Calculations on BeHgZnTe3 in Cm with DFT (r2SCAN) yield a volume of the conventional unit cell (Z = 2) of 341.1 Å³ and a volume per atom of 28.42 Å³. With DFT (r2SCAN), we obtain for Al5As2Sb3 in R-3m a conventional cell volume (hexagonal axes) of 639.0 Å³, a number of atoms in the cell of 30 and a volume per atom of 21.30 Å³. Calculations on MgTlBi in P4/nmm with r²SCAN+rVV10 yield a unit cell volume of 182.3 Å³, a number of formula units Z of 2 and a volume per atom of 30.39 Å³. With DFT (r2SCAN), we obtain for Zr2MoPd in Fm-3m a conventional cell volume of 293.3 Å³ and a number of atoms in the cell of 16. With optB88-vdW, we obtain for MoCo in P4/mmm a volume of the conventional unit cell of 25.79 Å³ and a number of atoms in the cell of 2. With r²SCAN+rVV10, we obtain for Cs4Au2BiAs in Amm2 a cell volume V (16 atoms) of 622.4 Å³. Calculations on CoAlSi in P2_1/m with DFT-LDA yield a volume of the conventional unit cell (6 atoms) of 77.90 Å³. With WC, we obtain for LuZnGa2 in P4/mmm a cell volume of 69.49 Å³, a number of atoms in the cell of 4 and a volume per atom of 17.37 Å³. With r²SCAN+rVV10, we obtain for Hf2NS2 in P-3m1 a volume of the unit cell (5 atoms) of 86.65 Å³. With mBEEF, we obtain for Hf2Ir6B in Fm-3m a unit-cell volume of 502.3 Å³ and a number of atoms in the cell of 36. Calculations on Ba3V2O8 in R-3m with DFT (PBEsol) yield a unit cell volume (hexagonal axes, 39 atoms) of 603.1 Å³. With DFT (r2SCAN), we obtain for BaZn2Al in Cmcm a cell volume (Z = 4) of 393.3 Å³. With optB88-vdW, we obtain for 1T-TiSe2 in P-3m1 a unit cell volume (3 atoms) of 67.81 Å³. With r²SCAN+U, we obtain for LiFeVO4F in P-1 a unit-cell volume (Z = 2) of 191.4 Å³ and a volume per atom of 11.96 Å³. Calculations on ZrW4Se10 in P-3m1 with GFN1-xTB (tight binding) yield a cell volume V (15 atoms) of 287.7 Å³. With MACE-MPA-0 (machine-learned potential), we obtain for LaCoSnN in P4/nmm a volume of the unit cell (8 atoms) of 144.8 Å³ and a volume per atom of 18.10 Å³. Calculations on Ta2Se3 in P2_1/m with PET-OMat-S (machine-learned potential) yield a unit-cell volume of 205.0 Å³ and a number of formula units Z of 2. Calculations on NaPbCrCl6 in P-31c with r²SCAN+U+rVV10 yield a conventional cell volume (Z = 2) of 455.8 Å³. Calculations on HfTiNb2 in F-43m with DFT (PBEsol) yield a cell volume V of 289.8 Å³ and a number of formula units Z of 4. Calculations on normal spinel MgIn2S4 with hybrid DFT (HSE06) yield a unit cell volume of 1256 Å³ and a number of formula units Z of 8. With DFT (r2SCAN), we obtain for Hf2TiC3 in P-3m1 a cell volume of 70.38 Å³ and a number of atoms in the cell of 6. With DFT (PBEsol), we obtain for Ga3O in P6322 a cell volume (8 atoms) of 122.6 Å³. With DFT (r2SCAN), we obtain for Mn2FePtNiPd7 in Cm a cell volume of 344.3 Å³, a number of formula units Z of 2 and a volume per atom of 14.35 Å³. Calculations on In2AlBi3 in Cm with PET-OMAD-S (machine-learned potential) yield a unit cell volume (12 atoms) of 334.2 Å³. With SevenNet-0 (machine-learned potential), we obtain for PtCoO2 delafossite a volume of the conventional unit cell (hexagonal axes, Z = 3) of 126.8 Å³. Calculations on Ba3Os2RuRh3P6 in F222 with PET-MAD-S 1.6 (machine-learned potential) yield a unit-cell volume of 1207 Å³, a number of formula units Z of 4 and a volume per atom of 20.12 Å³. Calculations on Sr2YGeS5 in Cmc2_1 with DFT (r2SCAN) yield a unit cell volume (Z = 4) of 883.1 Å³. With r²SCAN+rVV10, we obtain for K2ZnTe2 in Ibam a volume of the conventional unit cell (Z = 4) of 694.4 Å³. Calculations on ScRh3Tl2 in P-3m1 with DFT (r2SCAN) yield a conventional cell volume (6 atoms) of 102.4 Å³. With DFT (PBEsol), we obtain for wolframite-type MnMoO4 (remark: not the ground state) a unit cell volume (12 atoms) of 130.8 Å³ and a volume per atom of 10.90 Å³. With DFT (PBE), we obtain for bcc Cs a volume of the unit cell (2 atoms) of 234.1 Å³. With DFT (r2SCAN), we obtain for NaAlSe2 in I-42d a unit cell volume (16 atoms) of 418.7 Å³.